DFT results

VTcCl6 in P-31c by r2SCAN+U+rVV10 → cell volume V (16 atoms) 363.0 Å³
Sn2PbCdTe4 in Cmmm, #65 by PET-OMat-S (machine-learned potential) → cell volume V 519.1 Å³, number of atoms in the cell 16
CsKH2Cl4 in I422, #97 by HSE06 → cell volume V 452.7 Å³, number of formula units Z 2, volume per atom 28.29 Å³
Ca3MgSe4 in Pm-3m, #221 by r2SCANh → cell volume V (Z = 1) 199.1 Å³